Simulation summary

[r²SCAN] BaAu2As2 [C2/m]: ΔEf = -0.58 eV atom⁻¹
[r²SCAN] cubic HfZr3CN3 [Pm-3m, #221]: ΔEf = -1.72 eV atom⁻¹